First-principles data

## Yb3Ge5 on c-BN(110)
r2SCAN with HSE06 band edges results
remark: this method failed its lab check
φBn: 1.87 eV
φBp: 3.91 eV

## Ca9Te2Se (space group #12)
DFT (PBEsol) results
lowest ω_opt(Γ) (< 0 if imaginary): 43.90 cm⁻¹

## Ba3Au2In9 (space group Immm)
r2SCAN meta-GGA results
volume-normalised absorption cross-section of a small spherical particle in water over 400–700 nm: 15 μm²/μm³
volume-normalised absorption cross-section of a small spherical particle in water over 700–1350 nm: 4.6 μm²/μm³

## SnPtMg (space group #216)
HSE06 hybrid DFT results
remark: doubtful: it includes the strain energy of another functional's geometry
E_form: -0.8 eV per atom

## NiCo3 (space group #194)
r2SCAN meta-GGA results
mean atoms-in-molecules (AIM) charge on Co: 0.07 e
mean atoms-in-molecules (AIM) charge on Ni: -0.22 e

## Ga2AsTe (space group #194)
DFT (PBEsol) results
remark: without LO-TO splitting
top zone-centre optical mode: 170 cm⁻¹

## NaYSe2 (space group R-3m)
r2SCAN+rVV10 shifted to the HSE06 gap results
n∞: 2.34
optical permittivity ε_opt: 5.47
refractive index at a wavelength of 589 nm: 2.48
double refraction at long wavelengths: 0.117
optical anisotropy Δn (589 nm): 0.156
Abbe value: 12

## Bi6Au2PdNi (space group #14)
r2SCAN+rVV10 results
nickel 3d occupation number per atom: 8.9
Ni 3d-band center vs. EF (occupied states): -1.99 eV
palladium 4d occupation number per atom: 9.3
Pd 4d-band center vs. EF (occupied states): -3.14 eV
gold 5d occupation number per atom: 9.6
Au 5d-band center vs. EF (occupied states): -4.84 eV

## ScCu2Te3 (space group #12)
r2SCAN+rVV10 results
Cu 3d projected DOS at the Fermi level (states/eV per Cu atom): 0.23
Sc 3d projected DOS at the Fermi level (states/eV per Sc atom): 0.25
Te 5s projected DOS at the Fermi level (states/eV per Te atom): 0.008
Te 5p projected DOS at the Fermi level (states/eV per Te atom): 0.48

## LaMg6In6 (space group Immm)
r2SCAN meta-GGA results
EFG Vzz (La): 2.98 ×10²¹ V/m²
asymmetry parameter of the electric field gradient at La: 0.22
absolute value of the nuclear quadrupole coupling constant of lanthanum: 14.8 MHz
highest NQR transition frequency for La: 3.16 MHz

## Ta2O5–HfO2–SiO2 glass (47.1 mol% Ta2O5, 39.7 mol% HfO2, 13.2 mol% SiO2)
r2SCAN meta-GGA results
remark: a learned potential made the glass
static dielectric constant: 17.403

## Ni4Fe3V (space group #139)
r2SCAN with spin–orbit coupling results
orbital moment per V atom (M ∥ c): -0.017 μB
orbital moment per Ni atom (M ∥ c): 0.030 μB
orbital moment of V for a-axis magnetisation: -0.012 μB
orbital moment of Ni for a-axis magnetisation: 0.030 μB